Simulation summary

At the r2SCAN+SOC level, NbCrGaC (P-3m1) shows a chromium orbital moment m_orb for S ∥ a of -0.018 μB.

According to r2SCAN+U+rVV10, CrCs2I4 (I4/mmm) has a spin polarization P of the electric current of 100 %.